## tetragonal Sc2MgPt4In (P4/mmm)
r2SCAN results
Sc 3d projected DOS at the Fermi level (states/eV per Sc atom): 0.56
Pt 5d projected DOS at the Fermi level (states/eV per Pt atom): 0.32
In 5s projected DOS at the Fermi level (states/eV per In atom): 0.087
In 5p projected DOS at the Fermi level (states/eV per In atom): 0.37

## orthorhombic Nb2Ru3Pd3 (Pmmm)
r2SCAN results
Nb 4d projected DOS at the Fermi level (states/eV per Nb atom): 0.41
Ru 4d projected DOS at the Fermi level (states/eV per Ru atom): 0.91
Pd 4d projected DOS at the Fermi level (states/eV per Pd atom): 0.41

## rhombohedral Nd2Fe15Co2 (R-3m)
r2SCAN results
Nd 5d projected DOS at the Fermi level (states/eV per Nd atom): 0.43
Fe 3d projected DOS at the Fermi level (states/eV per Fe atom): 0.52
Co 3d projected DOS at the Fermi level (states/eV per Co atom): 0.39

## orthorhombic Ba10TiRu4O20 (Fmm2)
r2SCAN results
Ba 5d projected DOS at the Fermi level (states/eV per Ba atom): 0.038
Ti 3d projected DOS at the Fermi level (states/eV per Ti atom): 0.001
Ru 4d projected DOS at the Fermi level (states/eV per Ru atom): 1.35
O 2p projected DOS at the Fermi level (states/eV per O atom): 0.12

## tetragonal Y2NiPd3Ga4 (P-4m2)
r2SCAN results
Y 4d projected DOS at the Fermi level (states/eV per Y atom): 0.85
Ni 3d projected DOS at the Fermi level (states/eV per Ni atom): 0.65
Pd 4d projected DOS at the Fermi level (states/eV per Pd atom): 0.27
Ga 4s projected DOS at the Fermi level (states/eV per Ga atom): 0.048
Ga 4p projected DOS at the Fermi level (states/eV per Ga atom): 0.59

## orthorhombic Ti2ZnN (Cmcm)
r2SCAN results
Ti 3d projected DOS at the Fermi level (states/eV per Ti atom): 0.91
Zn 3d projected DOS at the Fermi level (states/eV per Zn atom): 0.020
N 2p projected DOS at the Fermi level (states/eV per N atom): 0.047

## tetragonal TaRhGa2 (P4/mmm)
r2SCAN results
Ta 5d projected DOS at the Fermi level (states/eV per Ta atom): 0.51
Rh 4d projected DOS at the Fermi level (states/eV per Rh atom): 0.41
Ga 4s projected DOS at the Fermi level (states/eV per Ga atom): 0.025
Ga 4p projected DOS at the Fermi level (states/eV per Ga atom): 0.13

## cubic Ta2VMo (Fm-3m)
r2SCAN results
Ta 5d projected DOS at the Fermi level (states/eV per Ta atom): 0.61
V 3d projected DOS at the Fermi level (states/eV per V atom): 0.92
Mo 4d projected DOS at the Fermi level (states/eV per Mo atom): 0.44

## Ti2WZn (Fm-3m)
r2SCAN results
Ti 3d projected DOS at the Fermi level (states/eV per Ti atom): 1.06
W 5d projected DOS at the Fermi level (states/eV per W atom): 0.57
Zn 3d projected DOS at the Fermi level (states/eV per Zn atom): 0.028

## orthorhombic LuCoC2 (Amm2)
r2SCAN results
Lu 5d projected DOS at the Fermi level (states/eV per Lu atom): 0.25
Lu 4f projected DOS at the Fermi level (states/eV per Lu atom): 0.005
Co 3d projected DOS at the Fermi level (states/eV per Co atom): 0.88
C 2p projected DOS at the Fermi level (states/eV per C atom): 0.14

## monoclinic Y2RuGe2 (C2/m)
r2SCAN results
Y 4d projected DOS at the Fermi level (states/eV per Y atom): 0.65
Ru 4d projected DOS at the Fermi level (states/eV per Ru atom): 0.60
Ge 4s projected DOS at the Fermi level (states/eV per Ge atom): 0.016
Ge 4p projected DOS at the Fermi level (states/eV per Ge atom): 0.20

## Y3ScCu2 (Pmc21)
r2SCAN results
Y 4d projected DOS at the Fermi level (states/eV per Y atom): 0.75
Sc 3d projected DOS at the Fermi level (states/eV per Sc atom): 1.04
Cu 3d projected DOS at the Fermi level (states/eV per Cu atom): 0.069

## Ti2Ta8Ru (C2/m)
r2SCAN results
Ti 3d projected DOS at the Fermi level (states/eV per Ti atom): 1.56
Ta 5d projected DOS at the Fermi level (states/eV per Ta atom): 0.94
Ru 4d projected DOS at the Fermi level (states/eV per Ru atom): 0.29

## monoclinic CaMg9Ga3 (C2/m)
r2SCAN results
Ca 3d projected DOS at the Fermi level (states/eV per Ca atom): 0.64
Ga 4s projected DOS at the Fermi level (states/eV per Ga atom): 0.082
Ga 4p projected DOS at the Fermi level (states/eV per Ga atom): 0.40

## TaNiIrGa (I-4m2)
r2SCAN results
Ta 5d projected DOS at the Fermi level (states/eV per Ta atom): 0.099
Ni 3d projected DOS at the Fermi level (states/eV per Ni atom): 0.13
Ir 5d projected DOS at the Fermi level (states/eV per Ir atom): 0.088
Ga 4s projected DOS at the Fermi level (states/eV per Ga atom): 0.001
Ga 4p projected DOS at the Fermi level (states/eV per Ga atom): 0.068

## cubic NiIrCuSn (F-43m)
r2SCAN results
Ni 3d projected DOS at the Fermi level (states/eV per Ni atom): 0.86
Ir 5d projected DOS at the Fermi level (states/eV per Ir atom): 0.67
Cu 3d projected DOS at the Fermi level (states/eV per Cu atom): 0.13
Sn 5s projected DOS at the Fermi level (states/eV per Sn atom): 0.036
Sn 5p projected DOS at the Fermi level (states/eV per Sn atom): 0.29